Simulation summary

Mn2BaAs2 (I4/mmm) by r2SCAN meta-GGA → crystal density 5.64 g/cc, atomization energy per atom 3.84 eV atom⁻¹
ScCrTeO6 (P-31c) by r2SCAN+U → crystal density 5.28 g/cc, energy relative to the most stable decomposition products 21 meV per atom
Al2Mg2O5 (Ima2) by r2SCAN meta-GGA → crystal density 3.48 g/cc, energy relative to the most stable decomposition products 141 meV per atom, atomization energy per atom 5.81 eV atom⁻¹
Mo2NbS4 (C2/m) by r2SCAN meta-GGA → crystal density 5.849 g/cc, mean NN distance 2.432 Å, cell parameter a 13.39 Å, unit-cell parameter b 3.166 Å, c-axis lattice parameter 6.021 Å, lattice parameter β (conventional cell) 113.3 °
amorphous Sn34Al32In20Ga14 oxide by r2SCAN+rVV10 (remark: a learned potential made the glass) → volumetric mass density 5.60 g/cc
RuFe2Ge7 (I4/mmm) by r2SCAN meta-GGA → crystal density 7.87 g/cc, energy relative to the most stable decomposition products 178 meV per atom, atomization energy per atom 4.20 eV atom⁻¹, DOS at the Fermi level 0.40 per eV per atom
Ni2CoFe (I4/mmm) by r2SCAN meta-GGA → crystal density 8.87 g/cc, energy relative to the most stable decomposition products 27 meV per atom, atomization energy per atom 4.77 eV atom⁻¹, DOS at the Fermi level 0.58 per eV per atom
B6Sb (R-3m) by DFT (PBEsol) → crystal density 4.324 g/cc, mean NN distance 1.811 Å, cell parameter a 6.439 Å, c-axis lattice parameter 11.98 Å, avg. NN distance at the Sb site (3 neighbors) 2.164 Å
Mn3Li2F8 (P-1) by r2SCAN+U → crystal density 3.62 g/cc, energy relative to the most stable decomposition products 22 meV per atom
GaNi6Ge (Fm-3m) by r2SCAN meta-GGA → crystal density 9.29 g/cc, energy relative to the most stable decomposition products 1 meV per atom, atomization energy per atom 4.59 eV atom⁻¹, DOS at the Fermi level 0.63 per eV per atom
amorphous Al71Ca29 oxynitride with 35% N by r2SCAN+rVV10 (remark: a learned potential made the glass) → mass per unit volume 2.982 g/cc, Young's modulus of elasticity 124.008 GPa, average cation coordination number 4.560, mean bond length 2.044 Å, formation energy per atom -2.537 eV atom⁻¹
CaGeTe2 (R-3m) by r2SCAN+rVV10 → crystal density 5.19 g/cc, energy relative to the most stable decomposition products 101 meV per atom, atomization energy per atom 3.72 eV atom⁻¹
Co21Sc2B6 (Fm-3m) by r2SCAN meta-GGA → crystal density 7.93 g/cc
Ni11IrTa6Te12 (Cm) by r2SCAN+rVV10 → crystal density 9.56 g/cc, energy relative to the most stable decomposition products 23 meV per atom, atomization energy per atom 5.11 eV atom⁻¹, DOS at the Fermi level 0.49 per eV per atom
a-Co82B18 (at.%) by r2SCAN meta-GGA (remark: a learned potential made the glass) → mass per unit volume 8.416 g/cc, average number of nearest neighbors per atom 12.25, mean bond length 2.414 Å, formation energy per atom 0.054 eV atom⁻¹
melt-quenched amorphous HfO2-ZrO2 (molar ratio 63:37) by r2SCAN+rVV10 (remark: a learned potential made the glass) → mass per unit volume 7.975 g/cc, Young's modulus of elasticity 153.667 GPa, average cation coordination number 6.415, mean bond length 2.117 Å, formation energy per atom -3.704 eV atom⁻¹